First-principles data

Calculations on Ag3Bi2PS6 (space group P-3m1) with MACE-MPA-0 (machine-learned potential) yield a unit cell volume (12 atoms) of 253.4 Å³. With DFT-HSE06, we obtain for Ti4NbWAl6 (space group C2/m, #12) a unit cell volume of 380.2 Å³ and a number of atoms in the cell of 24. With DFT-r2SCAN, we obtain for Sr2Ag3ZnIn4 (space group P-4m2, #115) a unit cell volume of 251.0 Å³ and a number of atoms in the cell of 10. With MACE-MPA-0+D3(BJ) (machine-learned potential), we obtain for Y4As2Te3 (space group P-6m2, #187) a unit cell volume (9 atoms) of 271.0 Å³. Calculations on B2 RhAl (space group Pm-3m) with DFT-PBEsol yield a unit cell volume of 26.27 Å³ and a number of atoms in the cell of 2. With DFT (LDA), we obtain for Al4Se3Te3 (space group P2/m, #10) a unit cell volume of 239.6 Å³, a number of formula units Z of 1 and a volume per atom of 23.96 Å³. Calculations on BaSrZr2O6 (space group P4/mmm, #123) with rigid-ion Morse (force field) yield a unit cell volume of 145.8 Å³, a number of formula units Z of 1 and a volume per atom of 14.58 Å³. With PET-OMat-S (machine-learned potential), we obtain for ZrCoZn5 (space group P4/mmm) a unit cell volume of 113.2 Å³ and a number of formula units Z of 1. With DFT-HSE06, we obtain for B11 ZrAg (space group P4/nmm) a unit cell volume (4 atoms) of 80.16 Å³. Calculations on Co4SiGe (space group P-6m2, #187) with MACE-MPA-0 (machine-learned potential) yield a unit cell volume of 67.51 Å³ and a number of formula units Z of 1. With DFT-r2SCAN, we obtain for HfZn2Sb (space group I-4m2, #119) a unit cell volume (8 atoms) of 145.6 Å³ and a volume per atom of 18.20 Å³. With TPSS, we obtain for Ag3Pb (space group Pm-3m, #221) a unit cell volume (4 atoms) of 78.80 Å³ and a volume per atom of 19.70 Å³.